Calculated properties

## hexagonal V<sub>2</sub>CS (P6<sub>3</sub>/mmc)
r2SCAN results
energy above hull: 116 meV/atom
cohesive energy: 5.82 eV/atom
states at Fermi level: 0.68 per eV per atom
unenhanced Sommerfeld coefficient: 6.36 mJ/(mol K²)
density: 5.37 g/cm³

## orthorhombic Pa<sub>2</sub>BeB<sub>10</sub> (protactinium beryllium boride) (Pbam)
r2SCAN results
energy above hull: 0.0 meV/atom
cohesive energy: 6.56 eV/atom
states at Fermi level: 0.47 per eV per atom
unenhanced Sommerfeld coefficient: 14.6 mJ/(mol K²)
density: 7.88 g/cm³
formation energy with spin-orbit coupling: -0.523 eV/atom

## tetragonal Sc<sub>2</sub>Gd<sub>2</sub>Ge<sub>2</sub>C (I4/mmm)
r2SCAN results
energy above hull: 0.0 meV/atom
cohesive energy: 5.46 eV/atom
states at Fermi level: 0.07 per eV per atom
unenhanced Sommerfeld coefficient: 1.12 mJ/(mol K²)
density: 6.30 g/cm³

## Hf3CoRh2 (P4/mmm)
r2SCAN results
energy above hull: 36 meV/atom
cohesive energy: 6.51 eV/atom
states at Fermi level: 0.60 per eV per atom
unenhanced Sommerfeld coefficient: 8.46 mJ/(mol K²)
density: 13.16 g/cm³
formation energy with spin-orbit coupling: -0.740 eV/atom